Simulation summary

Crystal, Symmetry, System, Functional, Result
trigonal MnScAsO6, #149, temperature: 300, r2SCAN+U, four-phonon scattering fraction for heat-carrying modes at room temperature from the Boltzmann transport equation with r2SCAN+U 3.0 %; mean free path at which the normalized cumulative κ_ph reaches 0.5 at room temperature in r²SCAN+U BTE calculations 46.3 nm
hexagonal Mg2W3O8, #186, -, r2SCAN+U, four-phonon scattering fraction for heat-carrying modes at room temperature from the Boltzmann transport equation with r2SCAN+U 1.6 %